Simulation summary

r2SCAN run on NbFeCoIr [Pmmm] finished: colour CIELAB (L*) = 84, colour CIELAB (a*) = -1, colour CIELAB (b*) = 0.00, colour CIELAB (C*) = 1
MACE-MPA-0+D3(BJ) (machine-learned potential) run on SrSc2HfO6 [R-3] (remark: without LO-TO splitting) finished: top optical phonon = 698 cm⁻¹
r²SCAN+rVV10 run on Ga2SiTe [I-42d], neutral vacant silicon site (Va_Si), in the silicon-rich limit finished: change of net moment = 0.0 μB
LDA run on KGaH2 [Cmcm] finished: calculated band gap = 1.2 eV
r²SCAN+rVV10 run on amorphous hafnium lanthanum scandium oxynitride (La/(Hf+La+Sc) = 0.29, Sc/(Hf+La+Sc) = 0.2, N/(N+O) = 0.5) (remark: a learned potential made the glass) finished: electronic dielectric constant = 5.82, static dielectric constant = 26.5
r²SCAN+rVV10 with HSE06 band edges run on I4/mmm Sr2TiO4(001) on I-43d Th3P4(100) finished: valence offset (film less substrate) = -3.06 eV, conduction offset (film less substrate) = -0.07 eV
r2SCAN run on Sr2PdP2 [C2/m] finished: elastic constant (C46) = -2.5 GPa
r²SCAN+U run on MgNiP2O7 [C2] finished: mean field temperature = 6.3 K, Curie Weiss temperature = -6.3 K
r2SCAN run on Sr2CrN3 [P-1] finished: field gradient Vzz (Cr) = 4.87 ×10²¹ V/m², field gradient's asymmetry (Cr) = 0.92, quadrupole coupling size (Cr) = 17.7 MHz, highest NQR line (Cr) = 10.0 MHz
r2SCAN run on BaGeB2Se6 [P1] finished: mean phonon frequency (Ba) = 65 cm-1, mean phonon frequency (Ge) = 205 cm-1, mean phonon frequency (B) = 539 cm-1, mean phonon frequency (Se) = 156 cm-1
LDA run on BaAcScZrO6 [C2/m] (remark: without LO-TO splitting) finished: top optical phonon = 772 cm⁻¹
LDA run on IrCr2SbO8 [Cmmm] (remark: doubtful: it includes the strain energy of another functional's geometry) finished: energy of formation = -1.8 eV per atom
HSE06 run on Ag2HgSiTeS3 [Cm] finished: calculated least direct gap = 1.32 eV, calculated band gap with spin-orbit coupling = 1.09 eV, calculated least direct gap with spin-orbit coupling = 1.29 eV
LDA run on A15 Nb3Al [Pm-3n] finished: density of states within about 0.4 eV of the Fermi level = 1.287 states/eV per atom
r2SCAN run on ZnAlAsSe [P3m1] finished: electronic permittivity by r2SCAN = 7.22
PET-OMat-S (machine-learned potential) run on ordered Zr0.5Ti1.5CoPb [Pm] finished: bulk modulus = 98 GPa